Formula & Space group & Functional & Result \\
\hline
Ba3Pt & Cmcm & r2SCAN+rVV10 & interband ε2 (0.5 eV) 55; interband ε2 (0.75 eV) 37; interband ε2 (1 eV) 21; interband ε2 (1.25 eV) 19; interband ε2 (1.5 eV) 19; interband ε2 (2 eV) 9.4 \\
Au6SrSi & R-3m, no. 166 & r²SCAN & interband ε2 (0.5 eV) 28; interband ε2 (0.75 eV) 34; interband ε2 (1 eV) 27; interband ε2 (1.25 eV) 24; interband ε2 (1.5 eV) 22; interband ε2 (2 eV) 24 \\
In2CuAsSe2 & I-4m2, no. 119 & r2SCAN+rVV10 & interband ε2 (0.5 eV) 3.4; interband ε2 (0.75 eV) 3.0; interband ε2 (1 eV) 3.0; interband ε2 (1.25 eV) 3.9; interband ε2 (1.5 eV) 6.0; interband ε2 (2 eV) 4.4 \\
Sn3Pd2Mg3 & Cmcm, no. 63 & r²SCAN & interband ε2 (3 eV) 13; interband ε2 (5 eV) 5.1 \\
BaMg4Au & Pmma & r²SCAN & interband ε2 (3 eV) 6.8; interband ε2 (5 eV) 2.0 \\
BaPd4In2 & I4/mcm & r²SCAN & interband ε2 (0.5 eV) 53; interband ε2 (0.75 eV) 31; interband ε2 (1 eV) 26; interband ε2 (1.25 eV) 20; interband ε2 (1.5 eV) 18; interband ε2 (2 eV) 13 \\
ZnNi2Ge & Fm-3m, no. 225 & r²SCAN & interband ε2 (3 eV) 7.7; interband ε2 (5 eV) 7.1 \\
LaPdPtGa2 & P4/nmm & r²SCAN & interband ε2 (0.5 eV) 72; interband ε2 (0.75 eV) 57; interband ε2 (1 eV) 45; interband ε2 (1.25 eV) 26; interband ε2 (1.5 eV) 17; interband ε2 (2 eV) 12 \\
ZrBi2 & C2/m & r2SCAN+rVV10 & interband ε2 (3 eV) 19; interband ε2 (5 eV) 11 \\
Bi2AuPd9 & P4/mmm, no. 123 & r²SCAN & interband ε2 (3 eV) 12; interband ε2 (5 eV) 5.9 \\
In2IrRhMg4 & P-6m2, no. 187 & r²SCAN & interband ε2 (0.5 eV) 68; interband ε2 (0.75 eV) 36; interband ε2 (1 eV) 19; interband ε2 (1.25 eV) 16; interband ε2 (1.5 eV) 11; interband ε2 (2 eV) 15 \\
Pd2Mg2CaGe2 & R-3m, no. 166 & r²SCAN & interband ε2 (0.5 eV) 40; interband ε2 (0.75 eV) 35; interband ε2 (1 eV) 27; interband ε2 (1.25 eV) 17; interband ε2 (1.5 eV) 10; interband ε2 (2 eV) 6.3 \\
ZnPt7Ge2 & I4/mmm, no. 139 & r²SCAN & interband ε2 (3 eV) 12; interband ε2 (5 eV) 6.4 \\
Sn2InAgBa & I-4m2, no. 119 & r²SCAN & interband ε2 (0.5 eV) 63; interband ε2 (0.75 eV) 29; interband ε2 (1 eV) 25; interband ε2 (1.25 eV) 23; interband ε2 (1.5 eV) 20; interband ε2 (2 eV) 28 \\
Rh4AuGa3 & P4/mmm & r²SCAN & interband ε2 (0.5 eV) 40; interband ε2 (0.75 eV) 35; interband ε2 (1 eV) 23; interband ε2 (1.25 eV) 22; interband ε2 (1.5 eV) 22; interband ε2 (2 eV) 21 \\
Ra2PtCmO6 & Fm-3m, no. 225 & r²SCAN & interband ε2 (0.5 eV) 6.4; interband ε2 (0.75 eV) 8.4; interband ε2 (1 eV) 5.5; interband ε2 (1.25 eV) 1.8; interband ε2 (1.5 eV) 1.3; interband ε2 (2 eV) 0.36 \\
ScTe5 & Cmcm, no. 63 & r2SCAN+rVV10 & interband ε2 (0.5 eV) 25; interband ε2 (0.75 eV) 16; interband ε2 (1 eV) 23; interband ε2 (1.25 eV) 28; interband ε2 (1.5 eV) 12; interband ε2 (2 eV) 7.1 \\
AgPdLa2 & P21/m, no. 11 & r²SCAN & interband ε2 (0.5 eV) 52; interband ε2 (0.75 eV) 37; interband ε2 (1 eV) 26; interband ε2 (1.25 eV) 24; interband ε2 (1.5 eV) 17; interband ε2 (2 eV) 11 \\
La10Sn4O3 & I4/mmm & r²SCAN & interband ε2 (3 eV) 10; interband ε2 (5 eV) 7.9 \\
Y4As3S & I4/mmm, no. 139 & r²SCAN & interband ε2 (3 eV) 8.0; interband ε2 (5 eV) 8.6 \\
PdNiNb2 & P4/mmm, no. 123 & r²SCAN & interband ε2 (0.5 eV) 52; interband ε2 (0.75 eV) 49; interband ε2 (1 eV) 49; interband ε2 (1.25 eV) 46; interband ε2 (1.5 eV) 40; interband ε2 (2 eV) 20 \\
Zn9Mg2Sr3 & Immm, no. 71 & r²SCAN & interband ε2 (3 eV) 8.6; interband ε2 (5 eV) 3.5 \\
PtTi3C & R-3c, no. 167 & r²SCAN & interband ε2 (3 eV) 18; interband ε2 (5 eV) 10 \\
Cu7Zn2Ga2 & Imm2 & r²SCAN & interband ε2 (0.5 eV) 101; interband ε2 (0.75 eV) 53; interband ε2 (1 eV) 38; interband ε2 (1.25 eV) 25; interband ε2 (1.5 eV) 20; interband ε2 (2 eV) 7.5 \\